DFT results

formula; space group; system; method; remark; result
AuAg2FrS2; C2/m, No. 12; -; r2SCAN+rVV10; -; "average Bader charge of Fr 0.83 e; average Bader charge of Ag 0.27 e; average Bader charge of Au -0.05 e; average Bader charge of S -0.66 e"
Sc8CN3; R-3m, No. 166; -; r2SCAN; -; K0 102 GPa
LaRuPN; P4/nmm; -; r2SCAN; -; "ħω_p (intraband, unscreened) 3.75 eV; smallest eigenvalue of the unscreened plasma frequency tensor 3.64 eV; first (lowest) plasmon energy 1.00 eV; width of the transparent region above the plasmon frequency 0.00 eV; solar absorptance of an opaque sample 64 %; VLT (10 nm film) 42 %"
As in place of Si at the interface of Ti5Si3(0001) on Si(111); -; 1.95×10¹⁴ per cm²; HSE06; "another sort of site lies lower; an idealized interface; the same calculation in r2SCAN failed its lab check"; change in n-type Schottky barrier height (doped − undoped) -0.03 eV
filled skutterudite Os4ThP12; -; -; r2SCAN; -; "Th-site Vzz 0.00 ×10²¹ V/m²; P-site Vzz -6.52 ×10²¹ V/m²; phosphorus electric field gradient (EFG) asymmetry parameter 0.41"
IrRhBaB2; I-4m2, No. 119; -; r2SCAN; -; "CIE L* 67; a* -3; yellowness (b*) 0.00; C* value in CIELAB color space 3"
Bi2FeGd6; P-62m, No. 189; -; r2SCAN; -; K0 56 GPa
SnCsSe3; P-1, No. 2; -; PBEsol; -; lowest optical-branch frequency at the BZ center (negative for an imaginary mode) 38.55 cm⁻¹
Ca3Hf2ZrP6; C2/m; -; r2SCAN; -; "Hf-site Vzz -4.31 ×10²¹ V/m²; hafnium electric field gradient (EFG) asymmetry parameter 0.01; unsigned quadrupole coupling constant (QCC) of Hf 351 MHz; frequency of the uppermost Hf NQR line 75.3 MHz; Zr-site Vzz -1.68 ×10²¹ V/m²; zirconium electric field gradient (EFG) asymmetry parameter 0.02"
Cd2SrAs2; P-3m1, No. 164; -; r2SCAN+rVV10; -; "mh* (ab plane) 0.29 m0; hole effective mass along [001] 0.63 m0"
TiRh2Si; I4/mmm, No. 139; -; r2SCAN; -; V/N 13.6 A^3/atom
CaTiO3; R-3c; (10-14) surface; r2SCAN; -; valence band maximum below the vacuum level 6.73 eV
Sn2Ni9Hf; P4/mmm, No. 123; -; r2SCAN; -; "average Bader charge of Hf 1.59 e; average Bader charge of Ni -0.30 e; average Bader charge of Sn 0.57 e"
PtMgSr3O6; R-3c, No. 167; T/K = 300; r2SCAN; -; "phonon frequency at 50% of cumulative κ_lat (grain size 100 nm) 84 cm⁻¹; phonon frequency at 90% of cumulative κ_lat (grain size 100 nm) 208 cm⁻¹"
niobium phosphide; I4_1md, No. 109; isolated Ge impurity; r2SCAN; it replaces P; "ΔH_sol at saturation 0.68 eV; ΔV 3.8 Å³ per solute atom"
Fe2AcBaO5; P4/mmm, No. 123; -; r2SCAN; -; "misfit strain for the best symmetry-preserving match to Fe(001) 1.3 %; minimum matching area on Fe(001) within 2% lattice mismatch 16 Å²; in-plane strain for the best simple symmetry-conserving match to the iron (001) substrate 1.3 %; ε_misfit on Fe(001) (best simple lattice match) 1.3 %"
Fe2TaB2; I4/mmm, No. 139; -; r2SCAN + spin-orbit coupling; -; "orbital contribution to the Ta magnetic moment with spins oriented along the c axis 0.010 μ_B; orbital contribution to the Fe magnetic moment with spins oriented along the c axis 0.039 μ_B; orbital contribution to the B magnetic moment with spins oriented along the c axis 0.003 μ_B; Ta orbital moment for magnetization along the a axis 0.005 μ_B; Fe orbital moment for magnetization along the a axis 0.058 μ_B"
MnFe2Sb2P6O24; R-3, No. 148; -; r2SCAN+U; -; "Mn-site Vzz -4.78 ×10²¹ V/m²; manganese electric field gradient (EFG) asymmetry parameter 0.00; unsigned quadrupole coupling constant (QCC) of Mn 38.1 MHz; frequency of the uppermost Mn NQR line 11.4 MHz; Fe-site Vzz -0.27 ×10²¹ V/m²; iron electric field gradient (EFG) asymmetry parameter 0.00"
Rh4Hf3Si4; Immm, No. 71; -; r2SCAN; -; "CIE L* 76; a* 2; yellowness (b*) -1; C* value in CIELAB color space 2"
NiCaBr6; R-3, No. 148; -; SCAN+rVV10; -; V/N 26.9 A^3/atom
AmSe2I2; P-1, No. 2; -; r2SCAN+rVV10; -; computed fundamental gap including spin–orbit effects 0.00 eV
RhSnTe; P21/c; -; r2SCAN; -; "electron mass 4° off the [10−1] direction 0.29 m0; me* along b 0.35 m0; electron mass 5° off the [101] direction 0.55 m0"
Pd2Re; Cmcm, No. 63; -; r2SCAN; -; N(E) within ~0.2 eV of EF 0.677 states/eV per atom
MoW3Se2S6; P3m1, No. 156; -; r2SCAN and r2SCAN+rVV10; -; "largest electro-optic tensor element rij 0.25 pm/V; maximum n³r 4.38 pm/V; highest n³r normalized by the relative permittivity in the field direction 0.63 pm/V"
In5Y3; Cmcm, No. 63; -; r2SCAN; -; V/N 25.8 A^3/atom
SrGe2I6; C2/m, No. 12; -; SCAN; doubtful: it includes the strain energy of another functional's geometry; formation energy from the elements -1.00 eV atom⁻¹
C14H26AuF6N10Ni2O4P; P-1, No. 2; -; r2SCAN+rVV10; -; "elastic tensor component C45 3.4 GPa; elastic tensor component C46 -0.8 GPa; elastic tensor component C56 -0.7 GPa"
Ir3Sr2Ge5; Ibam, No. 72; -; r2SCAN; -; "plasma frequency 2.78 eV; RMS Fermi velocity 3.93 ×10⁵ m/s; figure of merit ρ0λ 26.7 ×10⁻¹⁶ Ω m²; minimum unscreened plasma frequency 2.72 eV; maximum plasma frequency 2.84 eV; ρ0λ along the best axis 24.9 ×10⁻¹⁶ Ω m²"
Mg5HgS4Te2; R3, No. 146; -; HISS; without LO-TO splitting; highest Γ-point phonon frequency 355 cm⁻¹
Cu3AgO4; P4_2/m, No. 84; -; r2SCAN+U; -; computed energy gap 0.33 eV
AlInPbF6; P312, No. 149; -; rMS-RPBEl; doubtful: it relaxed to a cell whose proportions differ from the given one's by over 8%; formation energy from the elements -2.51 eV atom⁻¹
SrZn2As2O8; P2_1/c, No. 14; Zn on the Sr site; r2SCAN with HSE06 band edges; -; "number of singly occupied orbitals in the +1 charge state 1; number of singly occupied orbitals in the 0 charge state 0.00"